DFT results

Fe$_{5}$Ge$_{3}$O$_{12}$ (space group Fdd2) by r2SCAN+U -> largest on-site spin moment (sphere-integrated) 3.97 μ_B, average spin splitting in the highest 1 eV of occupied states 0.005 eV, mean spin-splitting energy over the first 1 eV of the unoccupied bands 0.030 eV, energy of the lowest competing magnetic order relative to the lowest altermagnetic order 0.3 meV per magnetic atom
VO$_{2}$ (space group Imm2) by r2SCAN+U -> largest on-site spin moment (sphere-integrated) 1.17 μ_B, energy of the lowest competing magnetic order relative to the lowest altermagnetic order -318 meV per magnetic atom
quadruple perovskite CeCu3Fe4O12 (space group Im-3) by r2SCAN+U -> largest on-site spin moment (sphere-integrated) 3.89 μ_B
KPbMnCl5 (space group C2/c) by r2SCAN+U+rVV10 -> largest on-site spin moment (sphere-integrated) 4.34 μ_B
IrPtZnO$_{6}$ (space group P-31c) by DFT (r2SCAN) -> largest on-site spin moment (sphere-integrated) 0.96 μ_B
Al$_{8}$Mn$_{4}$Ca (space group I4/mmm) by DFT (r2SCAN) -> largest on-site spin moment (sphere-integrated) 3.09 μ_B, energy of the lowest competing magnetic order relative to the lowest altermagnetic order -53 meV per magnetic atom
SnIrCoMg (space group F-43m) by DFT (r2SCAN) -> largest on-site spin moment (sphere-integrated) 1.45 μ_B
Tl2Cr2AsS6 (space group C2/m) by DFT (r2SCAN) -> largest on-site spin moment (sphere-integrated) 2.65 μ_B
BaMnSi (space group P4/nmm) by r2SCAN+rVV10 -> largest on-site spin moment (sphere-integrated) 3.91 μ_B
VTl$_{3}$Cs$_{3}$Br$_{8}$ (space group R-3m) by r2SCAN+U+rVV10 -> largest on-site spin moment (sphere-integrated) 2.64 μ_B
Ga6MnY (space group P4/mmm) by DFT (r2SCAN) -> largest on-site spin moment (sphere-integrated) 3.20 μ_B
CdFeSn(PO4)3 (space group R3c) by r2SCAN+U -> largest on-site spin moment (sphere-integrated) 4.04 μ_B, average spin splitting in the highest 1 eV of occupied states 0.008 eV, mean spin-splitting energy over the first 1 eV of the unoccupied bands 0.002 eV, energy of the lowest competing magnetic order relative to the lowest altermagnetic order 5.6 meV per magnetic atom
NiLi$_{4}$SbO$_{6}$ (space group C2) by r2SCAN+U -> largest on-site spin moment (sphere-integrated) 0.98 μ_B
ZnMnTeO6 (space group P-31c) by r2SCAN+U -> largest on-site spin moment (sphere-integrated) 2.59 μ_B
In$_{5}$NbTi$_{6}$ (space group Cmmm) by DFT (r2SCAN) -> largest on-site spin moment (sphere-integrated) 0.71 μ_B, energy of the lowest competing magnetic order relative to the lowest altermagnetic order -7.4 meV per magnetic atom
Co$_{12}$La$_{2}$Si$_{7}$ (space group P-6) by DFT (r2SCAN) -> largest on-site spin moment (sphere-integrated) 1.28 μ_B